anhydrite (CaSO₄) was studied in DFT-PBEsol, where its cell volume V equals 303.3 Å³ and its number of formula units Z equals 4. Within DFT-r2SCAN, CsCl-type YS is found to have a unit cell volume (Z = 1) of 39.84 Å³. Within AM05+U, MgYIr4 in F-43m is found to have a cell volume (Z = 4) of 403.9 Å³. rhombohedral Li₂BaMg₂Ge₂ in R3̄m, rhombohedral was studied in DFT-HSE06, where its cell volume V (hexagonal axes) equals 478.9 Å³, its number of formula units Z equals 3 and its volume per atom equals 22.80 Å³. Mn4CSe2 in I4122 was studied in DFT-r2SCAN, where its volume of the conventional unit cell (28 atoms) equals 511.6 Å³ and its volume per atom equals 18.27 Å³. monoclinic LiBa₂AlS₄ in P2₁/m, monoclinic was studied in DFT-r2SCAN, where its cell volume equals 399.9 Å³, its number of formula units Z equals 2 and its volume per atom equals 25.00 Å³. Within r2SCAN+D3(BJ)-ATM, monoclinic C₁₀H₈As₃O₆V in C2, monoclinic is found to have a unit-cell volume (Z = 2) of 731.8 Å³. Within MACE-MPA-0 (machine-learned potential), tetragonal BaMnSb₂ in I4/mmm, tetragonal is found to have a unit cell volume (16 atoms) of 492.4 Å³.